Calculated properties

At the HSE level, F on O's site next to F on O's site in cubic Y2O3 (Ia-3) (remark: shallow levels aren't counted) shows a max. stable charge state of 2 e and a lowest stable charge state of -2 e.

At the r²SCAN level, As19Se23Si27Te31 glass (remark: a learned potential made the glass) shows an ε_s of 10.186.

According to r²SCAN, ScPt9Al2 (P4/mmm) has an optical reflectivity R at 450 nm of 66 %, an optical reflectivity R at 550 nm of 62 %, an optical reflectivity R at 633 nm of 56 % and an optical reflectivity R at 650 nm of 54 %.

According to HSE, SrY2F8 (C2/m) has a calculated E_g of 9.41 eV.

According to r²SCAN, Ta2Pd (Fmmm) has a bandwidth of hyperbolic dispersion of 0.00 eV and a mean imaginary part of the interband dielectric function from 800 to 2500 nm of 39.

At the HSE level, CaAl3(BO3)4 (R32) shows a calculated E_g of 0.28 eV.

At the r2SCAN + spin-orbit coupling level, VFe6Ge (P4/mmm) shows a spin magnetization μ₀M of 1.54 T.

At the r²SCAN level, K3TeO3F3 (R3) (biaxially strained by +3% in the (0001) plane) shows an E_strain of 5.947 meV/atom and a mean in-plane stress (negative in compression) of 2.060 GPa.

According to r²SCAN, a germanium substitutional on aluminum in HfRh4Zn2Al (P4/mmm) (1/4 substitution) has a lattice parameter along the a axis of 4.286 Å, a cell length c of 6.169 Å, a mean distance between the dopant and its 8 nearest neighbours of 2.569 Å and a change in cell volume per atom of 0.115 %.

According to HSE, CaTiPbO5 (P-1) has a calculated E_g of 2.65 eV.

At the r²SCAN level, Sr2Cu3Ga (Fmmm) shows a density of states at the Fermi energy of 0.59 per eV per atom.

At the r²SCAN level, Ti4InGe7 (I-4m2) shows a K_0 of 114 GPa.

According to r2SCAN+rVV10, NiHfCl6 (P-31c) has a largest atom-resolved magnetic moment of 1.60 μ_B, a magnetisation μ_0M of 0.00 T and an energy gain of the FM state over the most stable alternative spin configuration of -1 meV per magnetic atom.

According to HSE06+D3, MoSi2-type OsAl2 has a lattice parameter along the a axis of 3.112 Å and a cell length c of 8.196 Å. When it is measured, a = 3.162, c = 8.302 Å (MoSi2 type).

According to PET-OMAD-S (machine-learned potential), Al3Ga2Sb2As3 (Cm) (biaxially strained by +0.5% in the (001) plane) has an E_strain of 0.430 meV/atom and a mean in-plane stress (negative in compression) of 0.532 GPa.

At the PBEsol+DMFT level, Ti2Mo (I4/mmm) shows a maximum long-time d-shell magnetic moment in the paramagnetic phase of 0.195 μ_B, a maximum equal-time d-shell moment of 1.745 μ_B and a quasiparticle mass enhancement of 1.183.

At the PET-OMat-S (machine-learned potential) level, TiPtNi2 (P4/mmm) shows a VRH shear modulus G of 104.7 GPa, a Young's modulus E in the Hill approximation of 270.1 GPa, an elastic modulus C11 of 316.9 GPa, an elastic modulus C12 of 175.3 GPa, an elastic modulus C13 of 161.8 GPa and an elastic modulus C33 of 303.1 GPa.

At the M08-SO level, TiSi3C4 (Amm2) ((001) in-plane biaxial strain of +2%, no out-of-plane cell relaxation) shows a calculated E_g of 4.90 eV.

According to PET-OMAD-S (machine-learned potential), Cu3Au-type Ni3Sn has a ν_H of 0.293, an isotropic aggregate V_P of 5.382 km/s, a polycrystalline transverse sound velocity of 2.914 km/s and a Θ_D (elastic) of 418.0 K.

According to r²SCAN, La2SnO2S3 (Pnma) has an average linear thermal expansivity at room temperature of 13.1 10⁻⁶/K, a fully quasi-harmonic thermal expansion coefficient at room temperature of 14.7 10⁻⁶/K, a thermodynamic Gruneisen parameter (300 K) of 1.50, a (∂P/∂T)_V at room temperature of 2.6 MPa/K, a ΔV_ZP/V_static of 0.53 % of volume and an average atomic volume at room temperature of 21.06 Å3/atom.

At the r²SCAN level, Er4Co3Ga16 (P4/mmm) shows a free-carrier plasma frequency of 2.73 eV, a √⟨v_F²⟩ of 5.64 ×10⁵ m/s, an electrical resistivity times electron MFP of 39.4 ×10⁻¹⁶ Ω m², a minimum plasma frequency of 1.55 eV, a max. plasma freq. of 3.16 eV and a figure of merit ρλ along the optimal transport axis of 30.4 ×10⁻¹⁶ Ω m².

At the r2SCAN+rVV10 level, SnO2(101)/GeSe(100) shows a work of separation of 0.55 J/m2, a shortest film–substrate distance of 2.04 Å and an interface dipole potential step ΔV of 0.69 eV.

According to r²SCAN, Rh2PtIn3 (P-3m1) has an interband contribution to ε_2 at 3 eV of 12 and an interband contribution to ε_2 at 5 eV of 8.8.

At the r²SCAN level, Rb2MgZn2S4 (C2/m) shows an energy above the convex hull of 17 meV/atom, an atomisation energy per atom of 3.28 eV per atom and a density of 3.57 g/cc.

According to r2SCAN+rVV10, BiInTeS2 (P21/m) has an enthalpy of formation of -0.45 eV per atom.

According to r²SCAN, Mn2CoGe (F-43m) ((001) in-plane biaxial strain of -3%, no out-of-plane cell relaxation) has a calculated E_g of 0.00 eV.

According to r2SCAN+U, Sr2VO(AsO4)2 (Cc) has an enthalpy of formation of -2.42 eV per atom.

At the r2SCAN with HSE06 band edges level, chromium at an interstitial site in aluminium nitride (growth conditions most conducive to defect formation) shows a charge-state +4 formation energy (E_F at the VB maximum) of -0.50 eV, a charge-state +3 formation energy (E_F at the VB maximum) of -1.19 eV, a charge-state +2 formation energy (E_F at the VB maximum) of 0.83 eV, a charge-state +1 formation energy (E_F at the VB maximum) of 3.75 eV, a charge-state 0 formation energy (E_F at the VB maximum) of 8.12 eV and a charge-state -1 formation energy (E_F at the VB maximum) of 14.31 eV.

According to r²SCAN, Bi(SO4)F (C2/m) has a C44 of 12.8 GPa, a C55 of 25.1 GPa, a C66 of 2.1 GPa, a C15 of 5.4 GPa, a C25 of -10.4 GPa and a C35 of 1.3 GPa.

According to r²SCAN, CaSnP4O12 (C2/c) has an EFG tensor eigenvalue V_zz for Ca of 1.22 ×10²¹ V/m², an EFG asymmetry (Ca) of 0.86, an abs(C_Q) for Ca of 1.20 MHz, a highest nuclear quadrupole resonance frequency of calcium of 0.238 MHz, an EFG tensor eigenvalue V_zz for Sn of -1.76 ×10²¹ V/m² and an EFG asymmetry (Sn) of 0.90.

According to r2SCAN + spin-orbit coupling, SrZnSn (P63/mmc) (remark: The undoped crystal's own electrons and holes change the coefficient by 10 μV/K or more up to 10²⁰ per cm³ at 300 K, up to 10²⁰ at 600 K and up to 10²⁰ at 900 K, and the second set's often at heavier doping and lower temperature too. Those values, of which some even have their sign reversed, hang on the overlap, and on giving electrons and holes the same relaxation time. r2SCAN can close a real gap. HSE06 gives these bands no gap) has an intrinsic Seebeck coefficient at room temperature with DOS scattering of 106 μV/K, an intrinsic Seebeck coefficient at 600 K with DOS scattering of 83 μV/K and an intrinsic Seebeck coefficient at 900 K with DOS scattering of 64 μV/K.

According to r²SCAN, LaY3Ge2Mo2O16 (C2) has a calculated E_g of 2.61 eV.